Simulation summary

When SO2 (space group Ama2) is calculated with PET-OMAD-S (machine-learned potential), the volume of the unit cell (Z = 4) is 177.9 Å³. When tetragonal ordered Ta$_{0.5}$Nb$_{0.5}$CoSi (space group P$\bar{4}$m2) is calculated with HSE06, the volume of the unit cell is 86.41 Å³, the number of atoms in the cell is 6 and the volume per atom is 14.40 Å³. When sinoite (disilicon dinitride oxide) is calculated with PBEsol, the volume of the unit cell (Z = 4) is 241.6 Å³. We ran r²SCAN on rhombohedral In5 O12 Zn1 Zr2 (space group R3) and found that its volume of the unit cell (hexagonal axes, 60 atoms) is 762.6 Å³ and its volume per atom is 12.71 Å³. We ran r2SCAN+rVV10 on monoclinic Cd1 Cu2 Ge1 Se3 Te1 (space group Cm) and found that its volume of the unit cell (16 atoms) is 384.6 Å³. We ran r²SCAN on tetragonal bismuth monotelluride (space group P4/mmm) and found that its volume of the unit cell (Z = 1) is 67.29 Å³. When tetragonal Fe4 Ru1 Ti5 (space group P4/mmm) is calculated with r²SCAN, the volume of the unit cell (Z = 1) is 130.5 Å³. When orthorhombic Ba1 Cu1 S3 Y1 (space group Cmcm) is calculated with r²SCAN, the volume of the unit cell (24 atoms) is 555.8 Å³ and the volume per atom is 23.16 Å³.